Computed values

When ZnBe2S3 (space group Cmc21) is calculated with HSE06, the magnetic moment per formula unit is 0.00 μB.

When FeB (space group Pnma, #62) is calculated with PBEsol, the magnetic moment is 1.11 μB/formula unit.

We ran r2SCAN+rVV10 on Ca3Mg3N4 (space group Pm, #6) and found that its magnetic moment is 0.00 μB/formula unit.

We ran HSE06 on NdCuSi (space group P63/mmc, #194) (remark: other calculations of this phase find no net moment) and found that its magnetic moment per formula unit is 3.06 μB.

We ran PBE on MoCr2C2N (space group R-3m, #166) and found that its total spin moment is 0.00 μB/formula unit.

When ThZrCl8 (space group I-4, #82) is calculated with r2SCAN+rVV10, the total magnetic moment is 0.00 μB/formula unit.

When infinite-layer LaNiO2 is calculated with vdW-DF-cx (remark: in its own antiferromagnetic order), the total spin moment is 0.00 μB per formula unit.

When Ca2CoNi3 (space group C2/m) is calculated with PBEsol, the magnetic moment is 0.00 μB per formula unit.

When gamma2-Mn5Al8 is calculated with r2SCAN (remark: the magnetic order is undecided), the total spin moment is 3.65 μB per formula unit.

When Cs2HgSnTe4 (space group I-42m, #121) is calculated with r2SCAN, the net moment per formula unit is 0.00 μB.

When PbIn2UBr8 (space group P-1) is calculated with r2SCAN+U, the net magnetic moment is 2.00 μB/formula unit.

We ran r2SCAN+rVV10 on Li4CdSi2Te3Se4 (space group C2, #5) and found that its net magnetic moment is 0.00 μB per formula unit.

We ran HSE06 on MoBr4 (space group C2/m, #12) (remark: another spin order may be lower) and found that its magnetic moment is 1.0 μB per formula unit.

We ran r2SCAN on K2Ti5Se8 (space group P2/m) (remark: the magnetic order is undecided) and found that its total magnetic moment per formula unit is 3.92 μB.

We ran HSE06+D3 on LiInTe2 (space group I-42d, #122) and found that its magnetic moment is 0.00 μB per formula unit.

When Ag2MnPbSe4 (space group I-42m) is calculated with WC (remark: doubtful: it relaxed to a cell whose proportions differ from the given one's by over 8%; another spin order may be lower), the magnetic moment is 3.11 μB/formula unit.

We ran HSE06 on half-Heusler LiZnAs (space group F-43m, #216) and found that its net moment per formula unit is 0.00 μB.

When L21 Cu2TiAl is calculated with r2SCAN, the total spin moment is 0.00 μB per formula unit.

We ran r2SCAN on Cu11MnSiO4(PO4)3 (space group Pm) and found that its magnetic moment is 0.00 μB/formula unit.

When 4H-SiC (space group P63mc) is calculated with r2SCAN, the net magnetic moment is 0.00 μB per formula unit.

We ran r2SCAN+U on GdNiO2 (space group C2/m, #12) and found that its magnetic moment is 0.00 μB per formula unit.

We ran AM05 on BiRuFe2O6 (space group R3, #146) (remark: another spin order may be lower) and found that its net magnetic moment is 1.00 μB/formula unit.

When Ca2Au3In5 (space group Cmc21, #36) is calculated with r2SCAN+rVV10, the net moment per formula unit is 0.00 μB.

We ran PBEsol on K2AuFeH6 (space group P4/mmm, #123) (remark: another spin order may be lower) and found that its magnetic moment per formula unit is 2.17 μB.

We ran r2SCAN+U on TiNb2O3 (space group P4/mmm, #123) and found that its net magnetic moment is 0.00 μB/formula unit.

We ran r2SCAN on ScMoC2 (space group R-3m, #166) and found that its net magnetic moment is 0.00 μB/formula unit.

We ran r2SCAN on HfSeS (space group R3m) and found that its magnetic moment per formula unit is 0.00 μB.

When NaLi3Hg2O4 (space group Pm, #6) is calculated with r2SCAN, the total spin moment is 0.00 μB/formula unit.

When BaCr2As2 (space group I4/mmm, #139) is calculated with r2SCAN, the net moment is 0.00 μB/formula unit.

When Gd3Cu8Al (space group P63/mmc) is calculated with PBE+U (remark: another spin order may be lower), the magnetic moment is 22.39 μB/formula unit.

When Sr3Ru8Sb8 (space group P4/mmm) is calculated with r2SCAN, the magnetic moment is 0.00 μB per formula unit.

When LiGaSi2N4 (space group Pm) is calculated with r2SCAN, the total magnetization is 0.00 μB per formula unit.